First-principles data

HSE06 hybrid DFT run on V-W compound VW3 [P4/mmm] finished: unit cell volume (Z = 1) = 60.49 Å³
DFT (PBE) run on Co-Cu-Al compound Co2CuAl2 [R-3m] finished: unit cell volume (hexagonal axes, 15 atoms) = 191.3 Å³
BEEF-vdW run on Sc4AsSe4 [I4/m] finished: unit cell volume (Z = 2) = 413.1 Å³
r²SCAN+U run on potassium sodium silver fluoride (KNa2Ag2F5) [R-3m] finished: unit cell volume (hexagonal axes) = 426.9 Å³, number of formula units Z = 3
BEEF-vdW run on Na2Mg(CO3)2 [R-3] finished: unit cell volume (hexagonal axes) = 362.3 Å³, number of formula units Z = 3
r2SCAN meta-GGA run on mercury manganese selenide (Hg3MnSe4) [P-43m] finished: unit cell volume = 227.0 Å³, number of formula units Z = 1
HSE06 hybrid DFT run on cubic spinel CuIn5S8 finished: unit cell volume (Z = 4) = 1238 Å³, volume per atom = 22.10 Å³
DFT (PBE) run on ordered Hg0.5Cd0.5Se [P3m1] finished: unit cell volume (4 atoms) = 120.9 Å³, volume per atom = 30.22 Å³
DFT (PBEsol) run on Ta-Ru compound Ta4Ru3 [P6/mmm] finished: unit cell volume (7 atoms) = 112.2 Å³
r²SCAN+rVV10 run on GeAsTe [Pnna] finished: unit cell volume (Z = 8) = 707.3 Å³
DFT (PBEsol) run on La-Cd-In compound LaCdIn5 [P4/mmm] finished: unit cell volume = 183.3 Å³, number of formula units Z = 1
MACE-MPA-0 (machine-learned potential) run on Ni-Cu-Sn compound Ni3Cu3Sn2 [R3m] finished: unit cell volume (hexagonal axes) = 326.9 Å³, number of atoms in the cell = 24
r²SCAN+rVV10 run on Ba(OH)2·H2O [Cm] finished: unit cell volume (16 atoms) = 165.4 Å³
DFT (PBEsol) run on ordered In0.5Ga0.5Sb0.5As0.5 [Pmm2] finished: unit cell volume (12 atoms) = 340.5 Å³
GFN1-xTB (tight binding) run on B2AsP [Pmc21] finished: unit cell volume = 100.2 Å³, number of atoms in the cell = 8
DFT (PBEsol) run on CdCl2 [P42/mnm] finished: unit cell volume = 148.3 Å³, number of formula units Z = 2
r²SCAN+U run on iron chromium oxide (Fe2CrO4) [Imma] finished: unit cell volume = 300.7 Å³, number of atoms in the cell = 28
r²SCAN+U run on MnB2O4 [I422] finished: unit cell volume = 122.5 Å³, number of formula units Z = 2
PBE+U run on europium gadolinium tantalum oxide (EuGd2Ta2O9) [I4/mmm] finished: unit cell volume = 390.9 Å³, number of atoms in the cell = 28, volume per atom = 13.96 Å³
r2SCAN meta-GGA run on silver nickel iron oxide (Ag4NiFe3O8) [C2/m] finished: unit cell volume (Z = 2) = 387.5 Å³
HSE06 hybrid DFT run on Sr-Ca-Ga compound SrCa2Ga3 [P4/mmm] finished: unit cell volume = 158.4 Å³, number of atoms in the cell = 6
DFT (PBE) run on lutetium titanium aluminum oxide (LuTiAl2O6) [P4/mmm] finished: unit cell volume (10 atoms) = 96.97 Å³
r²SCAN+rVV10 run on Rb2CuTaSe4 [Fddd] finished: unit cell volume = 1943 Å³, number of atoms in the cell = 64
r2SCAN meta-GGA run on CaScZnGa [F-43m] finished: unit cell volume = 336.6 Å³, number of atoms in the cell = 16, volume per atom = 21.04 Å³